Formula  Symmetry  Functional  Result
RbTlW2O8  No. 164  DFT (r2SCAN)  unit cell volume (12 atoms) 234.8 Å³
Nb2Ru2GeSi  No. 26  DFT (r2SCAN)  unit cell volume 181.4 Å³; number of formula units Z 2
Ba3HfZr2O9  No. 123  DFT (r2SCAN)  unit cell volume (15 atoms) 221.0 Å³
Sn5Ge3Si2  Cm  GFN1-xTB (tight binding)  unit cell volume 558.6 Å³; number of formula units Z 2; volume per atom 27.93 Å³
YbBrF  No. 129  DFT-PBE  unit cell volume (6 atoms) 138.8 Å³
indium(III) nitride (InN)  No. 194  DFT (r2SCAN)  unit cell volume (Z = 2) 59.20 Å³
Y2RuO7  No. 12  r2SCAN+rVV10  unit cell volume (Z = 8) 1095 Å³
Ba4CaSb3O12  No. 229  DFT (r2SCAN)  unit cell volume (40 atoms) 591.6 Å³
K3Cu2Mn2F12  No. 3  r2SCAN+U  unit cell volume 263.3 Å³; number of atoms in the cell 19; volume per atom 13.86 Å³
MoSTe  No. 216  PET-MAD-S 1.6 (machine-learned potential)  unit cell volume (48 atoms) 1079 Å³; volume per atom 22.48 Å³
NaCu4Se3  No. 123  DFT (r2SCAN)  unit cell volume (Z = 1) 146.0 Å³; volume per atom 18.25 Å³
LiBi  P4/mmm  DFT (LDA)  unit cell volume 44.65 Å³; number of formula units Z 1
CuAl  No. 62  DFT-PBEsol  unit cell volume (8 atoms) 109.7 Å³
YNiSiN  No. 129  MACE-MPA-0 (machine-learned potential)  unit cell volume (Z = 2) 110.1 Å³
La4Fe2As3O4  I4/mmm  DFT (r2SCAN)  unit cell volume (Z = 2) 508.0 Å³
AgWSbO6  No. 46  DFT (r2SCAN)  unit cell volume 544.7 Å³; number of atoms in the cell 36; volume per atom 15.13 Å³
TiPdSi  F-43m  PBE+SOC  unit cell volume (Z = 4) 202.7 Å³
ZrTeS4  No. 10  rev-vdW-DF2  unit cell volume 142.0 Å³; number of formula units Z 1; volume per atom 23.67 Å³
CsRb2MgBr5  No. 71  PET-OMat-S (machine-learned potential)  unit cell volume (18 atoms) 699.6 Å³
Cu4I3Cl  No. 215  r2SCAN+rVV10  unit cell volume 197.8 Å³; number of atoms in the cell 8
Sc2In2AlN5  No. 12  DFT-PBEsol  unit cell volume 224.6 Å³; number of formula units Z 2
magnesium silver antimonide (MgAgSb)  No. 216  revTPSS  unit cell volume (Z = 4) 273.2 Å³; volume per atom 22.76 Å³
TmAu2  I4/mmm  DFT (r2SCAN)  unit cell volume (6 atoms) 120.1 Å³
Ba3Mo2O9  No. 167  r2SCAN+rVV10  unit cell volume (hexagonal axes, Z = 6) 1214 Å³; volume per atom 14.45 Å³